Simulation summary

With r2SCAN+U, we obtain for Ag₃MnF₆ (silver manganese fluoride) [P2₁/c] an effective density of valence states at 300 K of 4.3e+19 per cm³, a distance to the next valence band of its spin of 0.09 eV and a distance to the valence top of the other spin of 0.51 eV.